{"formula": "Ti5C4O2", "sg": "P-3m1, No. 164", "xc": "r2SCAN", "crystal density [g cm⁻³]": 4.56, "energy relative to competing phases [meV per atom]": 96, "cohesive energy per atom [eV atom⁻¹]": 6.97, "DOS(EF) [per eV per atom]": 0.10}
{"formula": "CuNiMgY", "sg": "F-43m, No. 216", "xc": "r2SCAN", "DOS(EF) [per eV per atom]": 0.65}
{"formula": "Fe2MnV3", "sg": "P4/mmm, No. 123", "xc": "r2SCAN", "shear modulus G [GPa]": 96.5, "Young's modulus (Y) [GPa]": 226, "Poisson coefficient": 0.17, "crystal density [g cm⁻³]": 6.73, "B [GPa]": 115, "universal anisotropy index A^U": 0.01}
{"formula": "SrV2TeO8", "sg": "C2/m", "xc": "r2SCAN", "electron effective mass along [010] [m₀]": 0.71, "electron effective mass me* at 2° from a [m₀]": 1.2, "effective electron mass at 2° to the ab-plane normal [m₀]": 5.3}